Computed values

formula  system  theory  γ_surf [J m-2]
tetragonal silver indium selenide  (101) slab  r2SCAN+rVV10  0.46